Simulation summary

r²SCAN run on Pt4 Ta3 (I4/mmm) finished: Ta 5d PDOS at E_F (states/eV/Ta atom) = 0.52, Pt 5d PDOS at E_F (states/eV/Pt atom) = 0.16
r²SCAN run on MgTi5Co4 (P4/mmm) finished: Ti 3d PDOS at E_F (states/eV/Ti atom) = 0.79, Co 3d PDOS at E_F (states/eV/Co atom) = 0.17